monoclinic CuZn2TeO6 in P21/c / DFT (r2SCAN) / unit-cell volume 214.2 Å³ / number of atoms in the cell 20
Zr2Ni3Zn in P63/mmc / DFT (r2SCAN) / unit-cell volume (Z = 2) 171.5 Å³
monoclinic Pt2Bi in C2/m / DFT (r2SCAN) / unit-cell volume (Z = 4) 251.6 Å³ / volume per atom 20.97 Å³
monoclinic BT2 in C2 / hybrid DFT (HSE06) / unit-cell volume 610.1 Å³ / number of formula units Z 6
ZrNbPt12Sb2 in I4/mmm / PET-OMat-S (machine-learned potential) / unit-cell volume 535.3 Å³ / number of atoms in the cell 32
monoclinic In2GaTeSe2 in Cm / HSE06+D3 / unit-cell volume 745.7 Å³ / number of atoms in the cell 24
trigonal RuNi3Pt2 in P3m1 / PET-OMat-S (machine-learned potential) / unit-cell volume (Z = 1) 79.06 Å³
BaEr2Se4 in Pnma / r²SCAN+rVV10 / unit-cell volume 783.7 Å³ / number of atoms in the cell 28 / volume per atom 27.99 Å³